With r²SCAN+rVV10, we obtain for amorphous 46.8SnO2·31.9ZnO·14.9SiO2·6.4In2O3 (remark: a learned potential made the glass) a density of 5.77 g/cm³. Calculations on the 121Sb Mössbauer effect in Fr4Sb2Se5 [Cm] with r²SCAN+rVV10 yield a mean isomer shift against InSb of -2.43 mm/s. Calculations on Y3SiN [P4/mbm] with GGA-PBEsol yield a bulk modulus of 101 GPa. With SCAN+rVV10, we obtain for NbS2 [R-3m] (+2.4% biaxial strain in the (0001) plane) a density of states within about 0.2 eV of the Fermi level of 0.679 states/eV per atom and a mean Fermi velocity of 4.184 10⁵ m/s. Calculations on Zn6Au6Ag [P6/mmm] with r²SCAN yield a resistivity times mean free path along worst axis of 12.3 ×10⁻¹⁶ Ω m². Calculations on amorphous 63SnO2·28.3ZrO2·8.7In2O3 with r²SCAN (remark: a learned potential made the glass) yield a static dielectric constant of 16.557. Calculations on Cs2SrV3F12 [C2/m] with r²SCAN+U yield a net magnetic moment of 0.39 μB per atom. With r²SCAN, we obtain for Sn2HfBa3O9 [P-3m1] a mean phonon frequency (Ba) of 108 cm-1, a mean phonon frequency (Hf) of 169 cm-1, a mean phonon frequency (Sn) of 221 cm-1 and a mean phonon frequency (O) of 385 cm-1.